crystal, symmetry, method, remark, result
ordered Si0.5Ge0.5, P3m1, Tersoff (force field), -, unit-cell volume (8 atoms) 170.2 Å³
Sr3PbO5, P-43m, PBEsol, -, cell volume V (9 atoms) 165.1 Å³
Al2Mo3W2, R-3m, HSEsol, -, "cell volume V (hexagonal axes, Z = 3) 319.1 Å³"
Al5Sb4P, Cc, r²SCAN+rVV10, -, cell volume V 1086 Å³; number of formula units Z 4; volume per atom 27.15 Å³
La2Ni2GeSi, P-6m2, SG4, -, unit cell volume (6 atoms) 121.1 Å³
HfNi7, P-6m2, PBEsol, -, unit-cell volume 91.65 Å³; number of formula units Z 1; volume per atom 11.46 Å³
SrCaIr2Fe2Ge4, C222, PBEsol, -, volume of the conventional unit cell 348.0 Å³; number of formula units Z 2
Pd2CuSb, Fm-3m, PBE, -, conventional cell volume (Z = 4) 259.7 Å³
ordered Ga0.75Al0.25N, Cm, GFN1-xTB (tight binding), -, volume of the conventional unit cell 204.8 Å³; number of atoms in the cell 16; volume per atom 12.80 Å³
CrCoBe4, F-43m, r2SCAN, -, volume of the conventional unit cell (Z = 4) 210.2 Å³
Mn2MoO6, P-1, r²SCAN+U, -, unit cell volume 200.5 Å³; number of atoms in the cell 18; volume per atom 11.14 Å³
CuAlBr2Cl2, C2, r²SCAN+rVV10, -, unit cell volume 308.5 Å³; number of atoms in the cell 12
rock-salt SnSb, Fm-3m, PW91, -, unit-cell volume 237.8 Å³; number of formula units Z 4; volume per atom 29.73 Å³
InGa3P2Sb2, P3m1, PBEsol, -, unit cell volume 204.4 Å³; number of atoms in the cell 8
TbAgTe2, P-421m, PBEsol, not the ground state, cell volume (Z = 2) 227.2 Å³
WRuCu, I4mm, MACE-MPA-0 (machine-learned potential), -, volume of the unit cell 82.47 Å³; number of formula units Z 2; volume per atom 13.74 Å³
In3N2As, I-4m2, MACE-MPA-0 (machine-learned potential), -, cell volume V 238.1 Å³; number of atoms in the cell 12
BaCaAg4S4, C2/m, optB88-vdW, -, volume of the unit cell 451.4 Å³; number of formula units Z 2; volume per atom 22.57 Å³
Al3B2P4Sb, R3m, N12, -, "unit cell volume (hexagonal axes, 30 atoms) 511.5 Å³"
NaCdPS4, I-4, r²SCAN+rVV10, -, unit cell volume 364.4 Å³; number of atoms in the cell 14; volume per atom 26.03 Å³
Sc2TlBi3, P-6m2, r²SCAN+rVV10, -, conventional cell volume (6 atoms) 180.4 Å³
La4Hf3, I4/mmm, PET-OMAD-S (machine-learned potential), -, unit-cell volume 391.9 Å³; number of atoms in the cell 14
Ge2SnSi3N8, Cm, PBE, -, cell volume 276.6 Å³; number of atoms in the cell 28; volume per atom 9.877 Å³
ordered Sc0.25Al0.75N, Pm-3m, PBEsol, -, cell volume 73.40 Å³; number of atoms in the cell 8